[r²SCAN+rVV10] Ag2 Ga2 S3 Te1 in C2: average volume per atom = 23 A^3/atom
[r²SCAN+rVV10 with HSE06 band edges] CaMg₂Bi₂ (0001) [P3̄m1]/tricalcium tungstate (001) [P2₁/c] heterostructure: valence band offset of the film with respect to the substrate = 4.73 eV, conduction band offset of the film with respect to the substrate = 0.684 eV
[r²SCAN with HSE06 band edges] wurtzite-derived Mg2SbN3 in Cmc21, Li on Mg's site (remark: further charges may be stable): number of unpaired electrons (q = +1) = 0.00, number of unpaired electrons (q = 0) = 1, number of unpaired electrons (q = -1) = 0.00
[DFT-PBEsol] Br1 H4 I1 K6 in C2/m (remark: doubtful): hole effective mass (harmonic mean over directions) = 3.791 m₀
[r²SCAN+SOC] Nb1 Ni1 Pt5 in P4/mmm: spin magnetisation = 0.19 T
[r²SCAN+rVV10] Cs1 Eu1 Mg1 Se3 in Cmcm, 151Eu Mössbauer spectroscopy: Eu Mössbauer isomer shift with respect to EuF₃ = -3.5 mm/s
[DFT-r2SCAN] Co1 Ni3 in Imm2 (remark: metallic, and in good metals electrons carry most of the heat): ratio of bulk to shear moduli (K/G) = 2.53, longitudinal speed of sound = 6.06 km/s, transverse wave speed cT = 3.08 km/s, mean acoustic wave velocity = 3.45 km/s, T_Debye = 469 K, minimum lattice thermal conductivity = 1.4 W/mK
[r²SCAN+rVV10] Po2Te3 in C2/m, (112) surface: surface energy per unit area = 0.3 J m-2
[DFT-r2SCAN] Al2 Cu4 Mg1 Sc1 in P4/mmm: lightness (L*) = 84, a* value = -2, color parameter b* = 9, chroma (C*ab) = 9
[DFT-r2SCAN] tetragonal perovskite KNbO₃, +1.8% shear deformation between [110] and [001] (remark: doubtful): hole effective mass (harmonic mean over directions) = 1.502 m₀
[DFT-r2SCAN] Cu3 Ni1 Pt4 in I4/mmm: calculated Eg (with SOC) = 0.00 eV
[DFT-r2SCAN] Ir1 O6 Pd1 Te1 in P3̄1c: PDOS(EF) of palladium 4d orbitals per eV per atom of Pd = 0.24, PDOS(EF) of iridium 5d orbitals per eV per atom of Ir = 1.51, PDOS(EF) of tellurium 5s orbitals per eV per atom of Te = 0.012, PDOS(EF) of tellurium 5p orbitals per eV per atom of Te = 0.045, PDOS(EF) of oxygen 2p orbitals per eV per atom of O = 0.19
[r²SCAN+rVV10] Sn(BF4)2 in C2/m: modulus of elasticity in shear = 13.0 GPa, elastic modulus (E) = 35.5 GPa, Poisson's coefficient ν = 0.37, theoretical density = 3.80 g/cm3, bulk modulus −V(∂P/∂V) = 41.8 GPa, universal anisotropic index = 6.9
[DFT-PBEsol] Cs1 F2 I1 in R3̄m: calculated lowest direct bandgap = 2.497 eV
[r²SCAN+rVV10] Cl5 Cs3 I2 Sr2 in I4/mmm: calculated minimum direct band gap with spin-orbit coupling = 4.48 eV
[r²SCAN+SOC] Ag1 Al3 Cu3 in P1, P1-ordered, unlike-pair fraction 42%: calculated band-gap energy = 0.0 eV
[DFT-HSE06] LaGaGe2O7 in P21/c: calculated band-gap energy = 5.0 eV
[DFT-PBEsol] V4Fe2NiPtSn4 in I-4: average volume per atom = 17 A^3/atom
[DFT-r2SCAN] Ga1 Mo2 O8 Tl1 in P3̄m1: effective mass of electrons = 3.20 m₀
[HSE06+SOC] Li3IrH6 in Pnma, electrons: maximum PF/τ at room temperature = 6.5 ×10¹⁰ W/(m K² s), maximum PF/τ at 600 K = 18 ×10¹⁰ W/(m K² s), maximum PF/τ at 900 K = 31 ×10¹⁰ W/(m K² s)
[PET-OMAD-S (machine-learned potential)] Br6 I3 Li1 Rb2 in C2/m: average volume per atom = 38 A^3/atom
[DFT-r2SCAN] Hf1 N6 Zr4 in Cmcm: lightness (L*) = 47, a* value = 10, color parameter b* = -12, chroma (C*ab) = 15
[DFT-r2SCAN] Ni4 P2 Ti1 in P4₂/mnm, (311) surface plane: surface energy per unit area = 1.9 J m-2
[DFT-HSE06] Ga2AlAsSeS2 in Cm: frequency of the highest optical mode at Γ in the computed cell = 437.3 cm-1, mixing energy relative to Ga₂AlAsSe₃ and Ga₂AlAsS₃ in the Cm structure = 12.23 meV per atom